{"compound": "CdNpO6Ra2", "space_group": "#225", "method": "HSE06 hybrid DFT", "calculated least direct gap [eV]": 3.68}
{"compound": "Li2CeUS4", "space_group": "P2/m", "method": "HSE06 hybrid DFT", "calculated least direct gap [eV]": 0.37}
{"compound": "half-Heusler NiSiZr", "method": "HSE06 hybrid DFT", "calculated least direct gap [eV]": 1.37}
{"compound": "LaN6Pa3", "space_group": "#11", "method": "HSE06 hybrid DFT", "calculated least direct gap [eV]": 2.00, "calculated band gap with spin-orbit coupling [eV]": 1.64, "calculated least direct gap with spin-orbit coupling [eV]": 1.97}
{"compound": "Cu3Mg(OH)6Cl2", "space_group": "P-3m1", "method": "RPBE", "calculated least direct gap [eV]": 0.89}
{"compound": "TaOSe", "space_group": "P21/c", "method": "HSE06 hybrid DFT", "calculated least direct gap [eV]": 0.62, "calculated band gap with spin-orbit coupling [eV]": 0.54, "calculated least direct gap with spin-orbit coupling [eV]": 0.54}
{"compound": "LaHS", "space_group": "P63/mmc", "method": "HSE06 hybrid DFT", "calculated least direct gap [eV]": 3.15, "calculated band gap with spin-orbit coupling [eV]": 3.15}
{"compound": "3R-NbS2", "space_group": "#160", "method": "HSE06 hybrid DFT", "calculated least direct gap [eV]": 0.69}
{"compound": "V3OF11", "space_group": "P21", "method": "HSE06 hybrid DFT", "calculated least direct gap [eV]": 4.00}
{"compound": "PmS3Tb", "space_group": "#62", "method": "HSE06 hybrid DFT", "remark": "4f levels left out", "calculated least direct gap [eV]": 1.51}
{"compound": "ordered Rb0.4Na0.6LuO2", "space_group": "#166", "method": "HSE06 hybrid DFT", "calculated least direct gap [eV]": 5.25, "calculated band gap with spin-orbit coupling [eV]": 5.21}
{"compound": "ZnCrVO4", "space_group": "Imma", "method": "r2SCAN+U", "calculated least direct gap [eV]": 1.40}
{"compound": "Cs3Tl3VBr8", "space_group": "R-3m", "method": "HSE06 hybrid DFT", "calculated least direct gap [eV]": 3.38, "calculated band gap with spin-orbit coupling [eV]": 3.01}
{"compound": "orthorhombic BaGe2", "method": "HSE06 hybrid DFT", "calculated least direct gap [eV]": 1.15, "calculated band gap with spin-orbit coupling [eV]": 1.04, "lab value": "band gap 1.0 eV (orthorhombic)"}
{"compound": "BrLiO2Po", "space_group": "#11", "method": "HSE06 hybrid DFT", "calculated least direct gap [eV]": 4.38, "calculated band gap with spin-orbit coupling [eV]": 3.52, "calculated least direct gap with spin-orbit coupling [eV]": 3.71}
{"compound": "GaSe", "space_group": "#12", "method": "HSE06 hybrid DFT", "calculated least direct gap [eV]": 2.16, "calculated band gap with spin-orbit coupling [eV]": 2.15, "lab value": "GaSe (hexagonal layered): smallest direct gap 2.2 eV; GaSe (phase not stated): band gap 2.01 eV"}